With GGA-PBE, we obtain for nickel (Ni) a cell volume (4 atoms) of 43.56 Å³. Calculations on Bi₇Al₈WB₁₆O₄₈ [C2, #5] with r2SCAN meta-GGA yield a unit cell volume (160 atoms) of 2136 Å³.